Computed values

BaLa2In2O7 [P42/mnm] by r2SCAN meta-GGA → MFP below which phonons contribute 50% of κ$_{lat}$ at 300 K (r²SCAN, BTE) 28.2 nm, r2SCAN BTE 4ph share of heat-carrying phonon scattering at T = 300 K 7.8 %